Calculated properties

Crystal	Space group	Theory	Remark	Formation energy per atom [eV per atom]
TaMo2VSi4 (tantalum molybdenum vanadium silicide)	Pmm2	AM05	doubtful: it includes the strain energy of another functional's geometry	-0.3